First-principles data

Q: What does r²SCAN give for tetragonal Cu4BaSbAs2 [No. 123]?
A: The interband ε_2 at 0.5 eV is 40, the interband ε_2 at 0.75 eV is 28, the interband ε_2 at 1 eV is 22, the interband ε_2 at 1.25 eV is 18, the interband ε_2 at 1.5 eV is 12 and the interband ε_2 at 2 eV is 6.7.

Q: What does r²SCAN give for tetragonal Au4AgPt4 [No. 139]?
A: The interband ε_2 at 3 eV is 11 and the interband ε_2 at 5 eV is 5.2.

Q: What does r²SCAN give for ZrNbAlC [P63mc]?
A: The interband ε_2 at 0.5 eV is 18, the interband ε_2 at 0.75 eV is 27, the interband ε_2 at 1 eV is 31, the interband ε_2 at 1.25 eV is 24, the interband ε_2 at 1.5 eV is 22 and the interband ε_2 at 2 eV is 16.

Task: estimate the r²SCAN result for HfMoAg [P4/nmm].
Answer: interband ε_2 at 3 eV 20 and interband ε_2 at 5 eV 8.3

Q: What does r²SCAN give for hexagonal Ni9Sc5Si7 [No. 174]?
A: The interband ε_2 at 0.5 eV is 26, the interband ε_2 at 0.75 eV is 33, the interband ε_2 at 1 eV is 44, the interband ε_2 at 1.25 eV is 41, the interband ε_2 at 1.5 eV is 32 and the interband ε_2 at 2 eV is 20.

Task: estimate the r²SCAN result for orthorhombic Zn5Ag7Ba [No. 44].
Answer: interband ε_2 at 3 eV 5.0 and interband ε_2 at 5 eV 4.7

Q: What does r²SCAN give for orthorhombic Mg5Y6Ge [No. 65]?
A: The interband ε_2 at 3 eV is 11 and the interband ε_2 at 5 eV is 5.8.

Task: estimate the r²SCAN result for orthorhombic Cu5Ni5Y2 [No. 47].
Answer: interband ε_2 at 3 eV 9.9 and interband ε_2 at 5 eV 5.8

Q: What does r²SCAN give for LuFe4B [P6/mmm]?
A: The interband ε_2 at 3 eV is 14 and the interband ε_2 at 5 eV is 7.0.

Q: What does r²SCAN give for HfMo2 [P63/mmc]?
A: The interband ε_2 at 0.5 eV is 65, the interband ε_2 at 0.75 eV is 49, the interband ε_2 at 1 eV is 46, the interband ε_2 at 1.25 eV is 46, the interband ε_2 at 1.5 eV is 49 and the interband ε_2 at 2 eV is 38.

Q: What does r²SCAN give for ScZn11Al [C2/m]?
A: The interband ε_2 at 0.5 eV is 53, the interband ε_2 at 0.75 eV is 39, the interband ε_2 at 1 eV is 43, the interband ε_2 at 1.25 eV is 38, the interband ε_2 at 1.5 eV is 41 and the interband ε_2 at 2 eV is 42.

Q: What does r²SCAN give for hexagonal SnMg2N [No. 194]?
A: The interband ε_2 at 3 eV is 6.1 and the interband ε_2 at 5 eV is 5.2.

Q: What does r²SCAN give for orthorhombic Ag10LaBa [No. 47]?
A: The interband ε_2 at 0.5 eV is 84, the interband ε_2 at 0.75 eV is 50, the interband ε_2 at 1 eV is 25, the interband ε_2 at 1.25 eV is 17, the interband ε_2 at 1.5 eV is 12 and the interband ε_2 at 2 eV is 9.3.

Task: estimate the r²SCAN result for orthorhombic PdNiSe [No. 62].
Answer: interband ε_2 at 3 eV 11 and interband ε_2 at 5 eV 5.6

Task: estimate the r²SCAN result for TiTaGe2As2 [P4mm].
Answer: interband ε_2 at 0.5 eV 26, interband ε_2 at 0.75 eV 19, interband ε_2 at 1 eV 17, interband ε_2 at 1.25 eV 16, interband ε_2 at 1.5 eV 14 and interband ε_2 at 2 eV 17

Q: What does r²SCAN give for Sc2RhAg [P4/mmm]?
A: The interband ε_2 at 3 eV is 7.3 and the interband ε_2 at 5 eV is 8.3.

Q: What does r²SCAN give for tetragonal Pd5Y4La [No. 123]?
A: The interband ε_2 at 0.5 eV is 56, the interband ε_2 at 0.75 eV is 14, the interband ε_2 at 1 eV is 7.7, the interband ε_2 at 1.25 eV is 10, the interband ε_2 at 1.5 eV is 15 and the interband ε_2 at 2 eV is 11.

Task: estimate the r²SCAN result for cubic SnRhRuFe [No. 216].
Answer: interband ε_2 at 0.5 eV 9.5, interband ε_2 at 0.75 eV 14, interband ε_2 at 1 eV 14, interband ε_2 at 1.25 eV 16, interband ε_2 at 1.5 eV 23 and interband ε_2 at 2 eV 26

Task: estimate the r2SCAN+rVV10 result for Sr2Au2Sb [C2/m].
Answer: interband ε_2 at 3 eV 9.7 and interband ε_2 at 5 eV 5.0

Task: estimate the r²SCAN result for Pt9InAl2 [P4/mmm].
Answer: interband ε_2 at 3 eV 14 and interband ε_2 at 5 eV 7.1

Q: What does r²SCAN give for TaNb14Mo [P4/mmm]?
A: The interband ε_2 at 3 eV is 19 and the interband ε_2 at 5 eV is 22.

Q: What does r²SCAN give for Zr6ZnGa5 [Immm]?
A: The interband ε_2 at 3 eV is 17 and the interband ε_2 at 5 eV is 10.

Q: What does r²SCAN give for orthorhombic SnMo5Ta6 [No. 71]?
A: The interband ε_2 at 0.5 eV is 74, the interband ε_2 at 0.75 eV is 62, the interband ε_2 at 1 eV is 39, the interband ε_2 at 1.25 eV is 37, the interband ε_2 at 1.5 eV is 37 and the interband ε_2 at 2 eV is 28.

Task: estimate the r²SCAN result for tetragonal Ru4WV5 [No. 123].
Answer: interband ε_2 at 3 eV 31 and interband ε_2 at 5 eV 13